{"compound": "MnNiPd6", "space_group": "P4/mmm", "method": "r²SCAN", "mean Mn Bader volume [Å3]": 10.7, "mean Ni Bader volume [Å3]": 11.2, "mean Pd Bader volume [Å3]": 15.6}
{"compound": "Be2B4C5", "space_group": "I-4m2", "method": "r²SCAN", "E_f [eV atom⁻¹]": 0.39}
{"compound": "Zn2SnGeP4", "space_group": "I-4", "method": "r2SCAN+rVV10", "compression modulus [GPa]": 81}
{"compound": "MoO3", "space_group": "Pc", "method": "r2SCAN+rVV10", "mean Mo Bader volume [Å3]": 9.3, "mean O Bader volume [Å3]": 13.6}
{"compound": "Ba3Hf2S7", "space_group": "Cmmm", "method": "r2SCAN+rVV10", "m*_e (∥ layers) [m_e]": 0.19, "electron DOS effective mass [m_e]": 0.69, "effective density of states in the conduction band at 300 K [cm^-3]": 1.4e+19, "energy offset of the second conduction band from the first [eV]": 0.06, "hole effective mass m_h* [m_e]": 1.7, "in-plane hole mass [m_e]": 1.8}
{"compound": "ZrTaC", "space_group": "Pmmn", "method": "r²SCAN", "density of states at the Fermi energy [per eV per atom]": 0.48}
{"compound": "Ag2SeO4", "space_group": "Fddd", "method": "r2SCAN + SOC", "remark": "The undoped crystal's own electrons and holes change the coefficient by 10 μV/K or more up to 10¹⁸ per cm³ at 600 K and up to 10¹⁹ at 900 K, and the second set's often at heavier doping and lower temperature too. Those values, of which some even have their sign reversed, hang on the gap, and on giving electrons and holes the same relaxation time. r2SCAN usually makes a gap too narrow. HSE06 gives these bands a gap of 2.16 eV", "intrinsic electrical conductivity divided by the relaxation time at 600 K [×10¹⁸ per Ω m s]": 0.0028, "intrinsic electrical conductivity divided by the relaxation time at 900 K [×10¹⁸ per Ω m s]": 0.084}
{"compound": "Pb2CdO2Cl2", "space_group": "C2/m", "system": "(20-3) face, Cl-terminated, with O beneath, from the bulk band edges", "method": "HSE06", "VBM depth below vacuum [eV]": 6.81}
{"compound": "B2 MnNi", "system": "for T = 300 K", "method": "r²SCAN", "remark": "metallic, and in good metals electrons carry most of the heat; the lattice part leaves out scattering by electrons, so may be too high", "κ_e at 300 K (Wiedemann–Franz, PBEsol) [W/m-K]": 230, "phononic part of the thermal conductivity [W/m-K]": 38, "isotope-pure lattice thermal conductivity (LTC) [W/m-K]": 44, "κ_lat (grain size 100 nm) [W/m-K]": 27, "thermal diffusivity of the lattice [mm²/s]": 13, "constant-volume volumetric heat capacity ρc_v [MJ/(m³ K)]": 3.05, "heat-capacity-weighted anharmonic phonon linewidth as a percentage of frequency": 0.34}
{"compound": "Y2RhAl", "space_group": "P2_1/m", "method": "r²SCAN", "Im ε_inter at ħω = 3 eV": 9.7, "Im ε_inter at ħω = 5 eV": 5.6}
{"compound": "Hf2TiSeS5", "space_group": "P1", "method": "optB86b-vdW", "remark": "doubtful: it includes the strain energy of another functional's geometry", "E_f [eV atom⁻¹]": -1.58}
{"compound": "Ba2Ta2O7", "space_group": "C2/m", "method": "r²SCAN", "calculated energy band gap [eV]": 4.71}
{"compound": "InAl3P4", "space_group": "I-42m", "method": "PET-OMat-S (machine-learned potential)", "V/N [A^3/atom]": 22.1}
{"compound": "Si2TeSe3", "space_group": "Cm", "system": "electrons", "method": "r2SCAN + SOC", "peak thermoelectric power factor per relaxation time at 600 K for a thermopower magnitude of 100 μV/K or more [×10¹⁰ W/(m K² s)]": 10, "peak thermoelectric power factor per relaxation time at 900 K for a thermopower magnitude of 100 μV/K or more [×10¹⁰ W/(m K² s)]": 23}
{"compound": "LaIrAl", "space_group": "Pbcm", "method": "r²SCAN", "ρ × λ (worst axis) [×10⁻¹⁶ Ω m²]": 59.4}
{"compound": "La2Cu2O2TeS", "space_group": "P4mm", "method": "r²SCAN", "calculated energy band gap [eV]": 1.60}
{"compound": "amorphous Ga–Sn–Zn–Al–O (16.1 at.% Ga, 15.8 at.% Sn, 3.4 at.% Zn, 2.3 at.% Al and 62.5 at.% O)", "method": "r2SCAN+rVV10", "remark": "a learned potential made the glass", "k_min(300 K) in the Cahill-Pohl model [W/m-K]": 1.0, "κ_min (Cahill-Pohl, high-T limit) [W/m-K]": 1.1, "v_L [km s⁻¹]": 5.37, "shear wave speed [km s⁻¹]": 2.80}
{"compound": "Ba5Sb4", "space_group": "Cmce", "method": "r2SCAN + SOC", "remark": "The undoped crystal's own electrons and holes change the coefficient by 10 μV/K or more up to 10¹⁹ per cm³ at 600 K and up to 10²⁰ at 900 K, and the second set's often at heavier doping and lower temperature too. Those values hang on the gap, and on giving electrons and holes the same relaxation time. r2SCAN usually makes a gap too narrow. HSE06 gives these bands a gap of 0.69 eV", "intrinsic σ/τ along c at 300 K [×10¹⁸ per Ω m s]": 0.0012, "intrinsic σ/τ along c at 600 K [×10¹⁸ per Ω m s]": 0.25, "intrinsic σ/τ along c at 900 K [×10¹⁸ per Ω m s]": 1.5}
{"compound": "C4H16Cl6N2Sn", "space_group": "Pnnm", "method": "r2SCAN+rVV10", "energy offset between the first and second valence bands [eV]": 0.00}
{"compound": "Tb2Ni3B6", "space_group": "Cmmm", "method": "r²SCAN", "second-order elastic constant C11 [GPa]": 360, "second-order elastic constant C12 [GPa]": 117, "second-order elastic constant C13 [GPa]": 114, "second-order elastic constant C22 [GPa]": 418, "second-order elastic constant C23 [GPa]": 92.7, "second-order elastic constant C33 [GPa]": 354}
{"compound": "KScGeS4", "space_group": "P2_1/m", "method": "r2SCAN+rVV10", "electron DOS effective mass [m_e]": 1.9, "effective density of states in the conduction band at 300 K [cm^-3]": 6.4e+19, "energy offset of the second conduction band from the first [eV]": 0.29, "hole effective mass m_h* [m_e]": 1.2, "hole DOS effective mass [m_e]": 4.5, "effective valence band density of states (300 K) [cm^-3]": 2.4e+20}
{"compound": "C18H26N4O12Zn", "space_group": "P-1", "method": "r2SCAN+rVV10", "modulus of rigidity [GPa]": 9.1, "Young's modulus (Y) [GPa]": 24.4, "transverse contraction ratio": 0.34, "theoretical density [g/cm^3]": 1.81, "bulk modulus B [GPa]": 21.3, "universal elastic anisotropy index": 2.9}
{"compound": "LiSbSeS", "space_group": "Cc", "method": "r²SCAN", "electron effective mass [m_e]": 0.10}
{"compound": "YTiPt2", "space_group": "P4/mmm", "system": "in the unit cell of YHfPt2", "method": "AM05", "calculated energy band gap [eV]": 0.00}